Simulation summary

| formula | space group | functional | volume of the unit cell (16 atoms) [Å³] |
|---|---|---|---|
| Zn3CdPb4As6Sb2 | P1 | DFT (PBEsol) | 457.6 |